Simulation summary

With DFT (PBEsol), we obtain for the ScCuSnSe2Te(010) surface [Cmcm, No. 63] (13.4 Å slab) an E_surf of 0.2 J m-2.